DFT results

L21 ErAu₂In was studied in r2SCAN, where its heat capacity at constant volume (50 K) equals 64.8 J/(mol K), its heat capacity at constant volume (100 K) equals 88.0 J/(mol K), its heat capacity at constant volume (200 K) equals 96.4 J/(mol K), its heat capacity at constant volume (298 K) equals 98.4 J/(mol K), its heat capacity at constant volume (600 K) equals 99.6 J/(mol K) and its heat capacity at constant volume (1000 K) equals 99.6 J/(mol K).
Zn2SnGeAs4 (I-4) was studied in r2SCAN, where its heat capacity at constant volume (50 K) equals 60.8 J/(mol K), its heat capacity at constant volume (100 K) equals 125.6 J/(mol K), its heat capacity at constant volume (200 K) equals 174.4 J/(mol K), its heat capacity at constant volume (298 K) equals 187.2 J/(mol K), its heat capacity at constant volume (600 K) equals 196.8 J/(mol K) and its heat capacity at constant volume (1000 K) equals 198.4 J/(mol K).
Sn4 Sr1 (Cmcm) was studied in r2SCAN, where its heat capacity at constant volume (50 K) equals 79.5 J/(mol K), its heat capacity at constant volume (100 K) equals 109.5 J/(mol K), its heat capacity at constant volume (200 K) equals 120.5 J/(mol K), its heat capacity at constant volume (298 K) equals 123.0 J/(mol K), its heat capacity at constant volume (600 K) equals 124.0 J/(mol K) and its heat capacity at constant volume (1000 K) equals 124.5 J/(mol K).
Within r2SCAN+U, tusionite (MnSn(BO₃)₂) is found to have a heat capacity at constant volume (50 K) of 16 J/(mol K), a heat capacity at constant volume (100 K) of 57 J/(mol K), a heat capacity at constant volume (200 K) of 119 J/(mol K), a heat capacity at constant volume (298 K) of 157 J/(mol K), a heat capacity at constant volume (600 K) of 211 J/(mol K) and a heat capacity at constant volume (1000 K) of 233 J/(mol K).
BaMn2O(PO4)2 (C2) was studied in r2SCAN+U, where its heat capacity at constant volume (50 K) equals 43 J/(mol K), its heat capacity at constant volume (100 K) equals 104 J/(mol K), its heat capacity at constant volume (200 K) equals 186 J/(mol K), its heat capacity at constant volume (298 K) equals 237 J/(mol K), its heat capacity at constant volume (600 K) equals 307 J/(mol K) and its heat capacity at constant volume (1000 K) equals 332 J/(mol K).
A15 V₃Ir (Pm-3n) was studied in r2SCAN, where its heat capacity at constant volume (50 K) equals 13.6 J/(mol K), its heat capacity at constant volume (100 K) equals 47.6 J/(mol K), its heat capacity at constant volume (200 K) equals 80.4 J/(mol K), its heat capacity at constant volume (298 K) equals 90.0 J/(mol K), its heat capacity at constant volume (600 K) equals 97.2 J/(mol K) and its heat capacity at constant volume (1000 K) equals 98.8 J/(mol K).
Ba3 O5 S1 Sc2 (P4/mmm) was studied in r2SCAN, where its heat capacity at constant volume (50 K) equals 60 J/(mol K), its heat capacity at constant volume (100 K) equals 129 J/(mol K), its heat capacity at constant volume (200 K) equals 204 J/(mol K), its heat capacity at constant volume (298 K) equals 234 J/(mol K), its heat capacity at constant volume (600 K) equals 263 J/(mol K) and its heat capacity at constant volume (1000 K) equals 270 J/(mol K).
Within r2SCAN+U, Al1 In2 Mo1 O6 (R3) is found to have a heat capacity at constant volume (50 K) of 22 J/(mol K), a heat capacity at constant volume (100 K) of 67 J/(mol K), a heat capacity at constant volume (200 K) of 145 J/(mol K), a heat capacity at constant volume (298 K) of 188 J/(mol K), a heat capacity at constant volume (600 K) of 231 J/(mol K) and a heat capacity at constant volume (1000 K) of 242 J/(mol K).
Ba2 Mg17 (R-3m) was studied in r2SCAN, where its heat capacity at constant volume (50 K) equals 131 J/(mol K), its heat capacity at constant volume (100 K) equals 306 J/(mol K), its heat capacity at constant volume (200 K) equals 418 J/(mol K), its heat capacity at constant volume (298 K) equals 448 J/(mol K), its heat capacity at constant volume (600 K) equals 467 J/(mol K) and its heat capacity at constant volume (1000 K) equals 471 J/(mol K).
Within r2SCAN, zinc-blende manganese monosulfide (MnS) is found to have a heat capacity at constant volume (50 K) of 13.0 J/(mol K), a heat capacity at constant volume (100 K) of 26.4 J/(mol K), a heat capacity at constant volume (200 K) of 40.6 J/(mol K), a heat capacity at constant volume (298 K) of 45.2 J/(mol K), a heat capacity at constant volume (600 K) of 48.6 J/(mol K) and a heat capacity at constant volume (1000 K) of 49.4 J/(mol K). Measurements on MnS (alabandite, Fm-3m) find a heat capacity of 49.96 J/(mol K) (298 K).
Within r2SCAN, Ba7 Ca1 Ir2 O12 (R32) is found to have a heat capacity at constant volume (50 K) of 125 J/(mol K), a heat capacity at constant volume (100 K) of 257 J/(mol K), a heat capacity at constant volume (200 K) of 411 J/(mol K), a heat capacity at constant volume (298 K) of 475 J/(mol K), a heat capacity at constant volume (600 K) of 528 J/(mol K) and a heat capacity at constant volume (1000 K) of 541 J/(mol K).
Within r2SCAN, K2Ca(SO4)2·H2O (P21/m) is found to have a heat capacity at constant volume (50 K) of 67 J/(mol K), a heat capacity at constant volume (100 K) of 139 J/(mol K), a heat capacity at constant volume (200 K) of 211 J/(mol K), a heat capacity at constant volume (298 K) of 258 J/(mol K), a heat capacity at constant volume (600 K) of 330 J/(mol K) and a heat capacity at constant volume (1000 K) of 363 J/(mol K).
Within r2SCAN+U, BaCo2Sn2O7 (C2/m) is found to have a heat capacity at constant volume (50 K) of 40 J/(mol K), a heat capacity at constant volume (100 K) of 112 J/(mol K), a heat capacity at constant volume (200 K) of 200 J/(mol K), a heat capacity at constant volume (298 K) of 242 J/(mol K), a heat capacity at constant volume (600 K) of 282 J/(mol K) and a heat capacity at constant volume (1000 K) of 293 J/(mol K).
Within r2SCAN, Al1 Cu2 In1 Se4 (I-42m) is found to have a heat capacity at constant volume (50 K) of 69.6 J/(mol K), a heat capacity at constant volume (100 K) of 130.4 J/(mol K), a heat capacity at constant volume (200 K) of 175.2 J/(mol K), a heat capacity at constant volume (298 K) of 187.2 J/(mol K), a heat capacity at constant volume (600 K) of 196.0 J/(mol K) and a heat capacity at constant volume (1000 K) of 198.4 J/(mol K).
Within r2SCAN, Cd2 Mg1 S3 (Imm2) is found to have a heat capacity at constant volume (50 K) of 43.2 J/(mol K), a heat capacity at constant volume (100 K) of 81.6 J/(mol K), a heat capacity at constant volume (200 K) of 123.0 J/(mol K), a heat capacity at constant volume (298 K) of 136.2 J/(mol K), a heat capacity at constant volume (600 K) of 145.8 J/(mol K) and a heat capacity at constant volume (1000 K) of 148.2 J/(mol K).
Na1 S2 Tb1 (R-3m) was studied in r2SCAN, where its heat capacity at constant volume (50 K) equals 24.8 J/(mol K), its heat capacity at constant volume (100 K) equals 59.6 J/(mol K), its heat capacity at constant volume (200 K) equals 86.0 J/(mol K), its heat capacity at constant volume (298 K) equals 93.2 J/(mol K), its heat capacity at constant volume (600 K) equals 98.0 J/(mol K) and its heat capacity at constant volume (1000 K) equals 99.2 J/(mol K).